First-principles data

Within r²SCAN, a dilute As solute in Pd (Fm-3m) (remark: it replaces Pd) is found to have a heat of solution ΔH_sol from the pure element of -0.96 eV, a heat of solution ΔH_sol at the solubility limit of 0.68 eV and a solute relaxation volume of -0.6 Å³ per solute atom.